Simulation summary

| Formula | Space group | Method | Remark | Result |
|---|---|---|---|---|
| PbSnSSe | R3m, no. 160 | GGA-PBEsol | - | cell volume (hexagonal axes, 48 atoms) 1245 Å³; volume per atom 25.93 Å³ |
| TaW4Mo5 | P4/mmm | r²SCAN | - | unit cell volume 159.9 Å³; number of formula units Z 1; volume per atom 15.99 Å³ |
| CaPdF₆ | P-31c, no. 163 | r²SCAN | - | unit cell volume 225.4 Å³; number of formula units Z 2 |
| Ag₂Mn₃(P₂O₇)₂ | P-1, no. 2 | r²SCAN+U | - | volume of the conventional unit cell (Z = 2) 547.4 Å³ |
| Co3NiSi4 | R3 | GFN1-xTB (tight binding) | - | cell volume (hexagonal axes) 280.4 Å³; number of formula units Z 3 |
| In₆Ga₁₇IrO₃₆ | P1, no. 1 | HSE | - | volume of the conventional unit cell 687.0 Å³; number of formula units Z 1 |
| CoPdP | P4/nmm, no. 129 | r²SCAN | - | volume of the unit cell (Z = 2) 74.46 Å³ |
| YMoSbO6 | P21 | GGA-PBE | - | volume of the unit cell 316.1 Å³; number of formula units Z 2 |
| GeSi7 | R3m | GFN1-xTB (tight binding) | - | unit cell volume (hexagonal axes, 24 atoms) 533.6 Å³ |
| VMo3B4 | Pm | r²SCAN | - | unit cell volume 80.11 Å³; number of formula units Z 1 |
| zinc-blende AgCl | - | GGA-PBE | - | volume of the unit cell (Z = 4) 221.7 Å³ |
| Sc3IrGa5 | P-62m | GGA-PBEsol | - | unit cell volume 153.2 Å³; number of atoms in the cell 9; volume per atom 17.03 Å³ |
| corundum-type Ti₂O₃ | R-3c, no. 167 | SevenNet-l3i5 (machine-learned potential) | - | cell volume V (hexagonal axes) 316.5 Å³; number of formula units Z 6 |
| Mg2W3O8 | P63mc | vdW-DF3-opt2 | doubtful: the cells may differ in a second way, such as a distortion that only some of them made, so their differences needn't come from the stated change | volume of the unit cell (Z = 2) 302.0 Å³; volume per atom 11.62 Å³ |
| SiGe2 | Pnnm | GAM | - | cell volume 105.7 Å³; number of atoms in the cell 6 |
| SnGe₅N₈ | F-43m, no. 216 | r²SCAN | - | cell volume V 586.5 Å³; number of formula units Z 4; volume per atom 10.47 Å³ |
| In4TeSe2S | Pm | LDA | - | cell volume 231.7 Å³; number of formula units Z 1 |
| Rb₂LiFeF₆ | Fm-3m, no. 225 | r²SCAN+U | - | cell volume V (Z = 4) 551.6 Å³; volume per atom 13.79 Å³ |
| ScOF | Pmmn, no. 59 | r²SCAN+D3(BJ) | - | unit cell volume 68.79 Å³; number of atoms in the cell 6 |
| Ba₂Ir₂Zn | R-3m, no. 166 | r²SCAN | - | conventional cell volume (hexagonal axes) 502.3 Å³; number of atoms in the cell 15 |
| RbBa₂I₅ | Cmcm, no. 63 | GGA-PBE | - | unit cell volume 2044 Å³; number of formula units Z 4; volume per atom 63.89 Å³ |
| AgAlSSe | Pm, no. 6 | rVV10 | - | cell volume V 186.2 Å³; number of atoms in the cell 8; volume per atom 23.28 Å³ |
| TaVW2 | Fm-3m | HSE | - | conventional cell volume (Z = 4) 248.9 Å³; volume per atom 15.56 Å³ |
| Be₂GeSiN₄ | I-4, no. 82 | r²SCAN | - | volume of the conventional unit cell 140.5 Å³; number of formula units Z 2 |
| CoNiAl₂ | Pmma, no. 51 | GGA-PBEsol | - | conventional cell volume (Z = 2) 92.05 Å³ |
| MgZr₂Au₃ | P4/mmm, no. 123 | r²SCAN | - | unit cell volume (Z = 1) 113.3 Å³; volume per atom 18.88 Å³ |
| LiLu₂Pd | Fm-3m, no. 225 | r²SCAN | - | volume of the conventional unit cell (Z = 4) 330.9 Å³ |
| GaAl₃N₃P | Amm2, no. 38 | HISS | - | cell volume V (16 atoms) 201.0 Å³; volume per atom 12.56 Å³ |
| Ru₂NiAl₃ | P-3m1, no. 164 | r²SCAN | - | cell volume V (Z = 1) 76.33 Å³; volume per atom 12.72 Å³ |
| Rb₃PSe₄ | I-43m, no. 217 | LDA | - | conventional cell volume 500.8 Å³; number of atoms in the cell 16 |
| SrAg₂S₂ | P-3m1, no. 164 | r²SCAN | - | conventional cell volume 111.5 Å³; number of formula units Z 1; volume per atom 22.31 Å³ |
| ZrPtSn₂S₈ | C2/m, no. 12 | r²SCAN | - | conventional cell volume (24 atoms) 549.4 Å³; volume per atom 22.89 Å³ |